{"formula": "Zr2Co2Pd", "sg": "P4/mbm, no. 127", "xc": "r2SCAN", "resistivity times mean free path along worst axis [×10⁻¹⁶ Ω m²]": 21.0}
{"formula": "Hf3ZrSe5Te3", "sg": "P3m1, no. 156", "case": "lattice fixed to that of Hf3TiSe5Te3", "xc": "r2SCAN+rVV10", "lowest optical phonon at the zone centre (negative if imaginary) [cm⁻¹]": 15.73}
{"formula": "YInSeS", "sg": "P-6m2, no. 187", "case": "electrons in the conduction band", "xc": "HSE06 + SOC", "Seebeck coefficient at 900 K (doping 1e+18 per cm³) [μV/K]": -701, "Seebeck coefficient at 900 K (doping 1e+19 per cm³) [μV/K]": -513, "Seebeck coefficient at 900 K (doping 1e+20 per cm³) [μV/K]": -321, "Seebeck coefficient at 900 K (doping 1e+21 per cm³) [μV/K]": -150}
{"formula": "Hf4CuZn", "sg": "P4/mmm", "xc": "r2SCAN", "bulk modulus [GPa]": 123}
{"formula": "amorphous Ta80Ge20 oxide", "xc": "r2SCAN+rVV10", "remark": "a learned potential made the glass", "density [g/cm³]": 6.898, "Young's modulus [GPa]": 88.866, "mean coordination of the cations": 5.367, "mean bond length [Å]": 1.925, "formation energy [eV/atom]": -2.788}
{"formula": "Ca2Ti2SnO8", "sg": "C2/m, no. 12", "xc": "PBEsol", "theoretical band gap [eV]": 3.05}
{"formula": "Gd0.75Y0.25VO3", "sg": "Pnma", "case": "random alloy", "xc": "r2SCAN+U", "mean nearest neighbour distances (Gd–O) [Å]": 2.45, "mean nearest neighbour distances (Y–O) [Å]": 2.43}
{"formula": "Ca3Ce2ZrN6", "sg": "C2/m, no. 12", "case": "at a temperature of 600 K", "xc": "r2SCAN", "frequency below which heat is carried (50%) [cm-1]": 70, "frequency below which heat is carried (90%) [cm-1]": 218}